Computed values

r²SCAN gives orthorhombic KCaCl$_{3}$ a unit cell volume (Z = 4) of 571.6 Å³.
r²SCAN gives IrCo$_{3}$Ni (R3m) a unit cell volume (hexagonal axes, 15 atoms) of 176.3 Å³ and a volume per atom of 11.76 Å³.
GGA-PBEsol gives Hf$_{2}$TaW$_{3}$Sn$_{2}$ (Cm) a unit cell volume of 596.3 Å³, a number of formula units Z of 4 and a volume per atom of 18.63 Å³.
AM05 predicts that InAlSb$_{2}$ (Cm) (remark: doubtful: it relaxed to a cell whose proportions differ from the given one's by over 8%) has a unit cell volume of 199.8 Å³ and a number of atoms in the cell of 8.
r2SCAN+rVV10 gives S$_{5}$I$_{2}$O$_{18}$ (C2/c) a unit cell volume of 1403 Å³, a number of formula units Z of 4 and a volume per atom of 14.03 Å³.
r2SCAN+rVV10 gives Cs2AgInCl6 double perovskite (Fm-3m) a unit cell volume of 1132 Å³ and a number of formula units Z of 4.
r²SCAN gives Ge$_{3}$SnO$_{8}$ (Pmmm) a unit cell volume (12 atoms) of 120.8 Å³.
PET-OMAD-S+D3(BJ) (machine-learned potential) gives HfPt2S2Se4 (Cm) (remark: doubtful: it relaxed to a cell whose proportions differ from the given one's by over 8%) a unit cell volume of 346.9 Å³, a number of atoms in the cell of 18 and a volume per atom of 19.27 Å³.
MACE-MPA-0 (machine-learned potential) gives NaBiH$_{6}$ (R-3) a unit cell volume (hexagonal axes) of 346.7 Å³, a number of formula units Z of 3 and a volume per atom of 14.45 Å³.
r2SCAN+rVV10 gives SrNb$_{2}$WSe$_{6}$ (P-62m) a unit cell volume of 242.8 Å³ and a number of atoms in the cell of 10.
GGA-PBEsol gives BeCdHgS3 (Cm) a unit cell volume of 253.9 Å³, a number of atoms in the cell of 12 and a volume per atom of 21.16 Å³.
r²SCAN predicts that GaO(OH) (P2$_{1}$2$_{1}$2$_{1}$) has a unit cell volume of 125.3 Å³ and a number of atoms in the cell of 16.
HISS predicts that CuAl2-type AgIn$_{2}$ has a unit cell volume (12 atoms) of 269.1 Å³ and a volume per atom of 22.43 Å³.
r²SCAN predicts that Gd3Si2O8Br (Ima2) has a unit cell volume of 793.5 Å³ and a number of atoms in the cell of 56.
GGA-PBEsol gives CdMnTe$_{2}$ (Cm) a unit cell volume (8 atoms) of 251.5 Å³.
r²SCAN predicts that Sc$_{2}$InGaN$_{4}$ (P2$_{1}$/m) has a unit cell volume of 179.5 Å³ and a number of atoms in the cell of 16.
GGA-PBEsol gives Zn$_{2}$Cd$_{2}$SeTe$_{3}$ (C2) a unit cell volume of 469.1 Å³ and a number of formula units Z of 2.
r²SCAN gives NaGaH2 (P3121) a unit cell volume (12 atoms) of 168.5 Å³ and a volume per atom of 14.04 Å³.
r²SCAN gives Cd$_{4}$Al$_{6}$O$_{13}$ (Iba2) a unit cell volume (92 atoms) of 972.4 Å³ and a volume per atom of 10.57 Å³.
r²SCAN gives HoCd$_{3}$ (Cmcm) a unit cell volume of 367.2 Å³ and a number of atoms in the cell of 16.
GGA-PBEsol gives rock-salt LaTe a unit cell volume (8 atoms) of 261.0 Å³.
HSE gives ScTiPbN (P-3m1) a unit cell volume of 129.0 Å³ and a number of atoms in the cell of 8.
SevenNet-0 (machine-learned potential) gives Ta$_{2}$VCN$_{2}$ (P3m1) a unit cell volume (Z = 1) of 63.90 Å³ and a volume per atom of 10.65 Å³.
LDA gives Zr$_{2}$Fe (I4/mcm) a unit cell volume of 209.5 Å³ and a number of formula units Z of 4.
r²SCAN gives Ca$_{3}$RuCu$_{2}$ (Pnma) a unit cell volume (Z = 8) of 1143 Å³ and a volume per atom of 23.82 Å³.
r²SCAN predicts that K$_{2}$Al$_{2}$SeS$_{3}$ (P1) has a unit cell volume of 221.1 Å³, a number of formula units Z of 1 and a volume per atom of 27.64 Å³.
r2SCAN+U gives Ti$_{2}$F$_{5}$ (C2/c) a unit cell volume (28 atoms) of 383.0 Å³.
r²SCAN gives HfTa$_{3}$ (P-6m2) a unit cell volume of 77.03 Å³ and a number of formula units Z of 1.
r2SCAN+U predicts that Cs$_{5}$Co$_{3}$O$_{8}$ (I-4) has a unit cell volume (Z = 2) of 677.8 Å³.
GGA-PBEsol predicts that AgZn (R-3m) has a unit cell volume (hexagonal axes) of 92.25 Å³ and a number of atoms in the cell of 6.
vdW-DF-cx predicts that Cd$_{2}$Zn$_{3}$Al (R-3m) has a unit cell volume (hexagonal axes, Z = 3) of 316.7 Å³.
GGA-PBEsol predicts that MgScNi (Cmcm) has a unit cell volume of 219.1 Å³, a number of formula units Z of 4 and a volume per atom of 18.26 Å³.